At the r2SCAN meta-GGA level, Hf3C2As [P6_3/mmc] shows a Fermi-level density of states of 0.29 per eV per atom.
According to r2SCAN meta-GGA, Ru2Mg3Y4 [P2/m] has a Fermi-level density of states of 0.68 per eV per atom.
According to r2SCAN meta-GGA, MnCo2CuN [P4/mmm] has a Fermi-level density of states of 0.59 per eV per atom.
According to r2SCAN meta-GGA, Al3PtRhNiZr3 [P-6] has a Fermi-level density of states of 0.43 per eV per atom.
According to r2SCAN+rVV10, InPd2F8 [C2/m] has a Fermi-level density of states of 0.11 per eV per atom.
According to r2SCAN meta-GGA, Au4Mg2Ca [Immm] has a Fermi-level density of states of 0.29 per eV per atom.
According to r2SCAN meta-GGA, Au2Pd6Mn [P-1] has a Fermi-level density of states of 0.63 per eV per atom.
At the r2SCAN meta-GGA level, Ca4GeAs [P4/mmm] shows a Fermi-level density of states of 0.43 per eV per atom.